Calculated properties

[PBEsol+D3(BJ)] Hg7S2Te5 (space group R3m) (remark: doubtful: it includes the strain energy of another functional's geometry): formation energy = -0.1 eV per atom
[r²SCAN+rVV10] VSbS4 (space group C2/m): formation energy = -0.6 eV per atom
[DFT (PBEsol)] V4Fe5Al (space group P4/mmm): formation energy = -0.3 eV per atom
[r²SCAN+rVV10] AgInPoSe (space group I212121): formation energy = -0.3 eV per atom
[r2SCAN meta-GGA] Ni3Si (space group Pmmn): formation energy = -0.4 eV per atom; vs experimental value: Ni3Si (Pm-3m): formation enthalpy -149.1 kJ/mol (298 K)
[r2SCAN meta-GGA] Ga2TaSbO8 (space group P2/c): formation energy = -2.2 eV per atom
[r²SCAN+rVV10] ZrSnO4 (space group I41md) (remark: doubtful: it includes the strain energy of another functional's geometry): formation energy = -2.9 eV per atom
[r2SCAN meta-GGA] ZnAg2SiTe4 (space group I-42m): formation energy = -0.2 eV per atom
[r2SCAN meta-GGA] Y3ZnSi3 (space group Imm2): formation energy = -0.8 eV per atom
[r2SCAN meta-GGA] Ti7Rh4Ir2B8 (space group Pm): formation energy = -0.9 eV per atom
[PET-OMAD-S (machine-learned potential)] MgScPtRh (space group F-43m): formation energy = -0.9 eV per atom
[r2SCAN meta-GGA] Mo3CrC3 (space group P63/mmc): formation energy = 0.2 eV per atom
[r²SCAN+rVV10] Ba2MgAs2 (space group Ibam): formation energy = -1.3 eV per atom
[r2SCAN meta-GGA] Ba2CrUS6 (space group C2/m): formation energy = -1.9 eV per atom
[HSE06 hybrid DFT] La4Au3Li (space group Pmm2) (remark: doubtful: it includes the strain energy of another functional's geometry): formation energy = -0.6 eV per atom
[r²SCAN+rVV10] In3TeI7 (space group P3m1): formation energy = -0.6 eV per atom